Simulation summary

When tetragonal Ga2 Ni2 Sr1 [P4/nmm, No. 129] is calculated with PBEsol+DMFT, the γel is 8.765 mJ/(mol K²).
We ran PBEsol+DMFT on cubic Ga1 Rh3 [Pm-3m, No. 221] and found that its γel is 11.792 mJ/(mol K²).
When monoclinic In1 Mo1 O4 [C2/c, No. 15] is calculated with PBEsol+DMFT, the γel is 18.906 mJ/(mol K²).
When Co2Al3 [P-3m1] is calculated with PBEsol+DMFT, the γel is 13.780 mJ/(mol K²).
When monoclinic Co1 Cu6 [C2/m, No. 12] is calculated with PBEsol+DMFT, the γel is 31.591 mJ/(mol K²).
We ran PBEsol+DMFT on rhombohedral Ag1 Co1 [R-3m, No. 166] (+0.8% biaxial strain in the (0001) plane) and found that its γel is 94.90 mJ/(mol K²).
We ran PBEsol+DMFT on rhombohedral Ca2 Ni3 P1 [R-3m, No. 166] and found that its γel is 7.542 mJ/(mol K²).
When a film with its surfaces parallel to the (10-10) planes of Nb1 Ta2 (about 12 Å thick ({211} on the underlying cubic axes)) is calculated with PBEsol+DMFT, the γel is 11.100 mJ/(mol K²).
When the (1 1 0) Heusler TiCo2Si surface (6.0 Å film) is calculated with PBEsol+DMFT, the γel is 10.724 mJ/(mol K²).
We ran PBEsol+DMFT on Ti3AlIr4Co16 [P-43m] and found that its γel is 385.7 mJ/(mol K²).
When CoNi2Ge [P4/mmm] is calculated with PBEsol+DMFT, the γel is 26.532 mJ/(mol K²).
We ran PBEsol+DMFT on orthorhombic B2 Fe3 In2 [Cmmm, No. 65] and found that its γel is 50.750 mJ/(mol K²).
We ran PBEsol+DMFT on HfRhNiCu [Pmmm] and found that its γel is 2.656 mJ/(mol K²).
We ran PBEsol+DMFT on the (1 1 1) cubic C1 Ni6 Zn2 surface [Fm-3m, No. 225] (16.6 Å film) and found that its γel is 12.204 mJ/(mol K²).
When the (0 0 1) orthorhombic As2 Ni5 Sn1 surface [Immm, No. 71] (11.1 Å film) is calculated with PBEsol+DMFT, the γel is 11.560 mJ/(mol K²).
We ran PBEsol+DMFT on the (1 0 0) monoclinic Co1 Ir3 Ru1 surface [C2/m, No. 12] (9.7 Å film) and found that its γel is 28.120 mJ/(mol K²).
We ran PBEsol+DMFT on TiMn2In [P4/mmm] (on the lattice of TiMn2Al) and found that its γel is 69.48 mJ/(mol K²).
When WMoSi4C6 [P3m1] is calculated with PBEsol+DMFT, the γel is 6.86 mJ/(mol K²).
When Ta2Nb3Fe [Cm] is calculated with PBEsol+DMFT, the γel is 13.212 mJ/(mol K²).
When orthorhombic Co1 Mo1 Ti1 W1 [Imm2, No. 44] (+0.5% uniaxial strain along [010]) is calculated with PBEsol+DMFT, the γel is 15.656 mJ/(mol K²).
When tetragonal FeSn2 (iron distannide) [I4/mcm, No. 140] (-2.4% biaxial strain in the (001) plane, other dimensions held) is calculated with PBEsol+DMFT, the γel is 35.70 mJ/(mol K²).
We ran PBEsol+DMFT on V2ZnO [Cmcm] (on the lattice of Ti2ZnO) and found that its γel is 9.732 mJ/(mol K²).
We ran PBEsol+DMFT on monoclinic Mo1 O5 W1 [C2/c, No. 15] and found that its γel is 8.505 mJ/(mol K²).
We ran PBEsol+DMFT on orthorhombic B2 In1 Ti2 [Cmmm, No. 65] and found that its γel is 5.905 mJ/(mol K²).